Calculated properties

hybrid DFT (HSE06) predicts that BaGeK2SSe3 [P1] has a volume of the unit cell of 245.3 Å³ and a number of formula units Z of 1.
DFT (r2SCAN) predicts that O8TcTi3 [C222] has a volume of the unit cell (Z = 2) of 279.1 Å³ and a volume per atom of 11.63 Å³.
DFT (r2SCAN) predicts that Bi2Pd3Pt [Immm] has a volume of the unit cell of 230.8 Å³, a number of formula units Z of 2 and a volume per atom of 19.23 Å³.
r²SCAN+rVV10 gives BiIn3Te4 [I4/mmm] a volume of the unit cell of 495.4 Å³ and a number of formula units Z of 2.
r²SCAN+rVV10 predicts that H4I3NNa2 [Imm2] has a volume of the unit cell of 455.6 Å³ and a number of atoms in the cell of 20.
DFT (r2SCAN) gives Cu2GeSe3 [Cc] a volume of the unit cell of 517.1 Å³ and a number of formula units Z of 4.
PET-OMat-S (machine-learned potential) predicts that Li4Cl3Br [R-3m] has a volume of the unit cell (hexagonal axes) of 431.6 Å³ and a number of formula units Z of 3.
r²SCAN+rVV10 gives Ga3RuSr2 [P63/mmc] a volume of the unit cell of 254.3 Å³ and a number of atoms in the cell of 12.
DFT (r2SCAN) predicts that wolframite-type InNbO4 has a volume of the unit cell of 145.5 Å³ and a number of atoms in the cell of 12.
MACE-MPA-0 (machine-learned potential) gives MgIr3 [Imm2] a volume of the unit cell of 117.3 Å³ and a number of formula units Z of 2.
DFT (r2SCAN) gives AuPb2Rh [P-3m1] a volume of the unit cell of 90.92 Å³ and a number of atoms in the cell of 4.
MACE-MPA-0 (machine-learned potential) gives MoPb2 [P6222] a volume of the unit cell of 203.1 Å³ and a number of atoms in the cell of 9.
SevenNet-l3i5 (machine-learned potential) predicts that Ru11Rh [Pmm2] has a volume of the unit cell of 167.2 Å³ and a number of atoms in the cell of 12.
hybrid DFT (HSE06) predicts that Ir4In3Sn3 [P2/m] has a volume of the unit cell of 192.8 Å³, a number of atoms in the cell of 10 and a volume per atom of 19.28 Å³.
DFT-PBEsol predicts that CoFe3Mn2 [P3m1] has a volume of the unit cell of 59.84 Å³ and a number of formula units Z of 1.
r²SCAN+rVV10 predicts that C2H8CdCl3N [P21/c] has a volume of the unit cell (60 atoms) of 729.6 Å³.